With BSE on r2SCAN, we obtain for NaLiS (P4/nmm) a linear dichroism at the S 1s absorption edge of 0.08 Mb and a BSE core-exciton binding energy of the first S K-edge peak of -0.2 eV. With BSE on r2SCAN, we obtain for KLaS2 (R-3m, No. 166) a linear dichroism at the S 1s absorption edge of 0.10 Mb and a BSE core-exciton binding energy of the first S K-edge peak of -2.5 eV.